Simulation summary

Compound & Space group & Method & Result \\
\hline
ZnAl$_2$GeN$_4$ & I$\bar{4}$2m & r2SCAN & volume of the conventional unit cell 174.1 Å³; number of formula units Z 2 \\
Co$_3$Ni & Pm$\bar{3}$m & r2SCAN & cell volume V (Z = 1) 42.80 Å³ \\
ZrAgGa & P$\bar{6}$m2 & r2SCAN & cell volume (3 atoms) 54.82 Å³; volume per atom 18.27 Å³ \\
MnSbF8 & P21 & r2SCAN+U+rVV10 & unit cell volume 246.8 Å³; number of formula units Z 2 \\